Computed values

1. CrO(PO4) (P4/n): HSE06 calculated energy band gap of an isolated layer 3.77 eV
2. C5H8CuO5 (P21/c): HSE06 calculated energy band gap of an isolated layer 4.28 eV
3. C9H10NO9Sm (P-1): HSE06 (remark: 4f levels left out) calculated energy band gap of an isolated layer 3.94 eV
4. Hf<sub>2</sub>Se<sub>3</sub>S<sub>3</sub> (Pm): r2SCAN+rVV10 calculated energy band gap of an isolated layer 0.95 eV, calculated smallest direct gap of the isolated layer 0.96 eV, calculated SOC-included band gap E<sub>g</sub> of the monolayer 0.88 eV
5. Ba(NH<sub>3</sub>)<sub>2</sub>Br<sub>2</sub> (R-3m): HSE06 calculated energy band gap of an isolated layer 5.11 eV
6. FeNb<sub>2</sub>S<sub>4</sub> (P-3m1): r2SCAN+rVV10 calculated energy band gap of an isolated layer 0.00 eV
7. KBiHg2Br8 (P-1): r2SCAN+rVV10 calculated energy band gap of an isolated layer 2.92 eV, calculated smallest direct gap of the isolated layer 2.99 eV, calculated SOC-included band gap E<sub>g</sub> of the monolayer 2.72 eV
8. Pt<sub>2</sub>GeO<sub>6</sub> (C2/m): HSE06 calculated energy band gap of an isolated layer 3.54 eV
9. Ba<sub>2</sub>Cu<sub>2</sub>Al (R-3m): r2SCAN+rVV10 calculated energy band gap of an isolated layer 0.00 eV